Simulation summary

We ran r²SCAN on tetragonal AlYBi2O6 in No. 123 and found that its cell volume V (10 atoms) is 133.1 Å³.
When KTlO in C2/m is calculated with MACE-MPA-0 (machine-learned potential), the unit cell volume is 292.3 Å³, the number of atoms in the cell is 12 and the volume per atom is 24.36 Å³.
We ran PBEsol on tetragonal Al2AgLiSe4 in No. 82 and found that its conventional cell volume (Z = 2) is 374.9 Å³.
We ran SevenNet-0+D3(BJ) (machine-learned potential) on monoclinic BiSbTe3 in No. 8 and found that its unit cell volume is 974.1 Å³ and its number of atoms in the cell is 30.
When Sr2AgSn5 in I4mm is calculated with r²SCAN, the unit cell volume (Z = 2) is 476.6 Å³.
We ran r²SCAN on tetragonal AlGa4Cu in No. 140 and found that its unit cell volume (Z = 4) is 393.6 Å³.
We ran r²SCAN on tetragonal CoRuTa4 in No. 97 and found that its unit cell volume (Z = 2) is 194.6 Å³.
When YScSeS in Cm is calculated with r²SCAN+rVV10, the conventional cell volume (24 atoms) is 497.8 Å³ and the volume per atom is 20.74 Å³.